Task: estimate the PET-OMAD-S (machine-learned potential) result for RbO2 [I4/mmm] (on the lattice of BaO2).
Answer: elastic constant C11 76.72 GPa, elastic constant C12 91.77 GPa, elastic constant C13 12.27 GPa, elastic constant C33 103.0 GPa and elastic constant C44 -4.24 GPa